We ran SevenNet-l3i5 (machine-learned potential) on Fe$_{2}$Ni$_{3}$Au (No. 123) (at the lattice parameters of Fe$_{2}$Ni$_{3}$Cu) (remark: without LO-TO splitting) and found that its highest zone-center phonon frequency is 372 cm-1.
We ran r2SCAN+rVV10 on SnAs2 (Pa-3) and found that its states at Fermi level with spin-orbit coupling is 0.29 per eV per atom.
When rhombohedral AuBa₂N (R3m) is calculated with MACE-MPA-0 (machine-learned potential), the lowest optical phonon at the zone centre (negative if imaginary) is 48.18 cm⁻¹.
We ran r2SCAN on LaCu$_{3}$Si$_{2}$ (No. 12) and found that its bulk modulus is 113 GPa.